First-principles data

According to GFN1-xTB (tight binding), zinc-blende InP (F-43m) has a conventional cell volume of 213.3 Å³ and a number of formula units Z of 4. At the GGA-PBEsol level, MgNi6As4 (P-6m2) shows a unit cell volume of 144.8 Å³, a number of formula units Z of 1 and a volume per atom of 13.16 Å³. According to MACE-MPA-0 (machine-learned potential), KHSO3 (P-1) has a unit-cell volume (Z = 2) of 184.6 Å³. According to PET-OMAD-S (machine-learned potential), SrCa2Se3 (P-3m1) has a volume of the conventional unit cell (Z = 1) of 160.2 Å³ and a volume per atom of 26.70 Å³. According to r2SCAN meta-GGA, PdCu7In4 (P-3m1) has a cell volume V (12 atoms) of 180.3 Å³. According to WC, Sc2In (P63/mmc) has a unit cell volume of 134.8 Å³ and a number of atoms in the cell of 6. According to r2SCAN meta-GGA, FeB-type TiSi (Pnma) has a volume of the unit cell of 117.9 Å³ and a number of formula units Z of 4. At the r2SCAN meta-GGA level, wurtzite-derived Zn3MoN4 shows a unit cell volume of 193.6 Å³ and a number of formula units Z of 2. According to MACE-MPA-0 (machine-learned potential), MnFeNi6 (P4/mmm) has a unit cell volume (16 atoms) of 180.8 Å³. At the GFN1-xTB (tight binding) level, Si2SnGe (P-4m2) shows a volume of the unit cell (4 atoms) of 99.78 Å³ and a volume per atom of 24.94 Å³. At the PET-OMAD-S (machine-learned potential) level, zincblende ZnSe (F-43m) shows a volume of the unit cell (8 atoms) of 179.0 Å³. According to r2SCAN+rVV10, CaYAgTe3 (C2/m) has a cell volume V of 718.8 Å³, a number of formula units Z of 4 and a volume per atom of 29.95 Å³. According to r2SCAN meta-GGA, PtNi3Se6 (R3) has a unit cell volume (hexagonal axes, 30 atoms) of 543.6 Å³. At the GGA-PBEsol level, Au4CuAgSn6 (P3m1) shows a volume of the conventional unit cell (Z = 1) of 261.3 Å³. According to HISS, NbZr2Ru4Ge2Si2 (Immm) has a conventional cell volume of 338.1 Å³ and a number of atoms in the cell of 22. At the revTPSS level, YAl3N4 (Cmmm) shows a unit cell volume of 160.7 Å³ and a number of atoms in the cell of 16.